Computed values

| compound | symmetry | functional | remark | result |
|---|---|---|---|---|
| orthorhombic Zr<sub>3</sub>Ti<sub>2</sub>Pt | Cmmm | EAM (force field) | doubtful: it relaxed to a cell whose proportions differ from the given one's by over 8% | volume of the conventional unit cell 239.6 Å³; number of atoms in the cell 12 |
| trigonal ordered AlTlTe<sub>0.5</sub>Se<sub>1.5</sub> | P3m1 | DFT-r2SCAN | - | volume of the conventional unit cell (8 atoms) 202.5 Å³; volume per atom 25.31 Å³ |
| tetragonal PbGe<sub>4</sub>S<sub>5</sub> | I4/mmm | vdW-DF-C09 | - | volume of the conventional unit cell (Z = 2) 428.1 Å³ |
| tetragonal GeZnO<sub>2</sub> | P4mm | r2SCAN+rVV10 | - | volume of the conventional unit cell (4 atoms) 57.39 Å³; volume per atom 14.35 Å³ |